DFT results

Calculations on PuBr3-type DyCl3(021) covered by cubic CaF2(111) with r2SCAN+rVV10 yield an interfacial work of separation of 0.407 J/m², a shortest interfacial contact distance of 2.26 Å and a potential step due to the interface dipole of -1.48 eV. With DFT (PBEsol), we obtain for RuCoPbO6 [P312] (external pressure of 4 GPa) (remark: doubtful) a minimum optical phonon frequency ω_min at the Γ point (imaginary modes negative) of 65.25 cm^-1. Calculations on Ca2RhCu2 [Immm] with r2SCAN meta-GGA yield an elastic constant C11 of 137 GPa, an elastic constant C12 of 75.7 GPa, an elastic constant C13 of 32.3 GPa, an elastic constant C22 of 123 GPa, an elastic constant C23 of 38.4 GPa and an elastic constant C33 of 97.7 GPa. With r2SCAN+rVV10, we obtain for C15H16O4 [P21] an electron effective mass of 10.00 m_0. Calculations on Mg2SiGeAs4 [I-4] with DFT-LDA yield a mixing energy relative to MgSiAs2 and MgGeAs2 in the I-42d structure of -0.418 meV per atom. Calculations on HfRhCo4 [F-43m] with DFT-LDA yield a magnetic moment of 0.97 μ_B/atom. Calculations on ScPtGe [P63mc] with r2SCAN meta-GGA yield a reflectance dip wavelength of 700 nm and a minimum reflectance of the dip of 34 %. Calculations on RbCuAuBr6 [P1] with r2SCAN+rVV10 yield an effective DOS N_v (T = 300 K) of 2.3e+20 per cm³, a spacing between the uppermost valence band and the next one of like spin of 0.18 eV and an absolute energy difference between the majority- and minority-spin VBMs of 0.14 eV. Calculations on Sr2Cu4Sn3Ge [P-4m2] with r2SCAN meta-GGA yield a ρ_calc of 6.71 g/cm^3. With r2SCAN meta-GGA, we obtain for HfZr3O8 [I-42m] a ρ_calc of 7.157 g/cm^3, an average nearest-neighbor distance ⟨d_NN⟩ of 2.064 Å, a lattice parameter a of 5.081 Å, a lattice parameter c of 10.43 Å, a mean bond length at the Hf site for 4-fold coordination of 2.048 Å and a mean bond length at the Zr site for 4-fold coordination of 2.078 Å. Calculations on CsV3O6(SeO3)2 [P63] with r2SCAN meta-GGA (remark: without LO-TO splitting) yield a highest phonon wavenumber at q = 0 (without LO–TO splitting) of 973 cm^-1. With r2SCAN meta-GGA, we obtain for Sc2Ni2Zn [Immm] (external pressure of 6 GPa) a DOS within ~0.2 eV of E_F of 0.573 states/eV per atom. Calculations on a Ca monovacancy in Sr5CaAl2O8F2 [Fmm2] (under the most favorable growth conditions for the defect) with r2SCAN with HSE06 band edges yield a defect formation energy at mid-gap of -1.15 eV. With r2SCAN meta-GGA, we obtain for Nb5FeRu10B4 [P4/m] a ΔE_f of -0.49 eV/atom. Calculations on the S self-interstitial in Sc2Se2S [C2/m] (under the most favorable growth conditions for the defect) with r2SCAN with HSE06 band edges (remark: further charges may be stable) yield a formation energy at the VBM for charge state 0 of 1.62 eV. Calculations on YPu3O8 [R-3m] with r2SCAN+U yield a number of 2p electrons per oxygen atom in filled states of 4.7 and an occupied O 2p band center relative to the Fermi level of -3.03 eV. Calculations on RbBe2F5 [C2] with r2SCAN meta-GGA yield a Fröhlich α (electrons) of 4.94, an E_b (electron polaron) of 225 meV, a polaron effective mass m*_p (electron) of 2.2 m_0 and an effective longitudinal optical phonon frequency of 42 meV. With r2SCAN meta-GGA, we obtain for LaPd2Bi [Pmmn] a density of states at the Fermi energy of 0.21 per eV per atom. With r2SCAN with HSE06 band edges, we obtain for Ba vacancy in BaNbSbO6 [P-31c] (remark: further charges may be stable) an emission bandwidth at 300 K for electron capture by a center of charge -1 of 0.77 eV. With DFT-LDA, we obtain for La2Ni4ZnTl3 [P-4m2] (remark: doubtful: it includes the strain energy of another functional's geometry) a ΔE_f of -0.16 eV/atom. With r2SCAN+rVV10, we obtain for C13H19AlCl2N2 [C2/c] a number of 2p electrons per nitrogen atom in filled states of 3.8, an occupied N 2p band center relative to the valence band maximum of -3.91 eV, a number of 1s electrons per hydrogen atom in filled states of 0.7, an occupied H 1s band center relative to the valence band maximum of -4.70 eV, a number of 3p electrons per aluminum atom in filled states of 0.8 and an occupied Al 3p band center relative to the valence band maximum of -3.41 eV. Calculations on Zr3NiRh2Ga3 [P-62m] with r2SCAN meta-GGA yield a reflectivity for light of wavelength 450 nm of 53 %, a reflectivity for light of wavelength 550 nm of 54 %, a reflectivity for light of wavelength 633 nm of 55 % and a reflectivity for light of wavelength 650 nm of 54 %. Calculations on CaNi2O4 [I41/amd] with r2SCAN+U yield an electron effective mass of 1.10 m_0. Calculations on tetragonal Sr4As2O(001) covered by bcc Mo(100), coincidence cell 2 with r2SCAN+rVV10 yield a shortest interfacial contact distance of 2.71 Å and a potential step due to the interface dipole of 1.74 eV.